r2SCAN predicts that rhombohedral YCdInO4 (space group R3m, rhombohedral) has a unit cell volume (hexagonal axes, 21 atoms) of 317.5 Å³. r2SCAN gives orthorhombic Ni3Sb (space group Pmmn, orthorhombic) a volume of the conventional unit cell (Z = 2) of 100.2 Å³. PBE predicts that 2H delafossite copper indium oxide has a cell volume V (Z = 2) of 113.9 Å³ and a volume per atom of 14.23 Å³. r²SCAN+U gives monoclinic Ni2WO6 (space group C2/c, monoclinic) a unit cell volume of 427.3 Å³, a number of atoms in the cell of 36 and a volume per atom of 11.87 Å³. SevenNet-l3i5 (machine-learned potential) predicts that tetragonal WRu3Si2 (space group P4/mmm, tetragonal) has a cell volume V of 81.44 Å³, a number of formula units Z of 1 and a volume per atom of 13.57 Å³. PET-MAD-S 1.6 (machine-learned potential) gives cubic cesium hexafluorostannate(IV) (space group Fm-3m, cubic) a unit-cell volume (Z = 4) of 766.3 Å³ and a volume per atom of 21.29 Å³. r2SCAN predicts that rhombohedral Lu6MoO12 (space group R-3) has a volume of the conventional unit cell (hexagonal axes, 57 atoms) of 725.6 Å³. CHGNet 0.3.0 (machine-learned potential) predicts that Mn3Co6Ga2Sn (space group P-3m1) has a volume of the unit cell (12 atoms) of 147.4 Å³.